RbNa2Ca2Nb5O16 in P4/mmm, no. 123
functional: HSE
unit cell volume (Z = 1): 351.3 Å³
volume per atom: 13.51 Å³

Ca4GeSe5 in I4, no. 79
functional: r²SCAN
unit cell volume: 515.1 Å³
number of formula units Z: 2
volume per atom: 25.75 Å³

HfZrI4Cl2 in C2, no. 5
functional: r2SCAN+D3(BJ)
unit cell volume: 567.6 Å³
number of atoms in the cell: 16

Cs-Ba-Hg-Bi compound CsBaHgBi in F-43m, no. 216
functional: TPSS
unit cell volume (Z = 4): 662.9 Å³